Computed values

PBE+D3(BJ) run on CaPb3 in Pm-3m, cubic finished: min. optical phonon freq. at Γ (imag. as negative) = 44.40 cm^-1
PBEsol run on ScInGaN3 in P3m1, trigonal finished: min. optical phonon freq. at Γ (imag. as negative) = 110.9 cm^-1, relative permittivity ε_r (electronic contribution, averaged over directions) = 9.420, long-wavelength index of refraction (isotropic average) = 3.069
PET-OMAD-S (machine-learned potential) run on rock-salt ZrC in Fm-3m, cubic, +1.5% biaxial strain in the (001) plane finished: min. optical phonon freq. at Γ (imag. as negative) = 362.0 cm^-1
PBEsol run on ordered Si0.5Ge0.5 in Ama2, orthorhombic, +2% uniaxial strain along [010] finished: min. optical phonon freq. at Γ (imag. as negative) = 65.04 cm^-1